Computed values

| Crystal | Case | Theory | Eg from paramagnetic DMFT optics [eV] | DMFT reflectance at 633 nm [%] | α_DMFT(λ = 633 nm) [per μm] | Conductivity spectral weight from 0 to 0.5 eV in DMFT, normalised to its band-theory value [%] | α_sol (flat metal surface, DMFT) [%] | DMFT luminous transmittance of a 10 nm thick metallic film [%] |
|---|---|---|---|---|---|---|---|---|
| β-pyrochlore CsW2O6 | double counting: following, kelvin: 600, wavelength: 633 | r2SCAN+DMFT at 600 K with no U on the anions | 0.0 | 8 | 7.5 | 82 | 81 | 90 |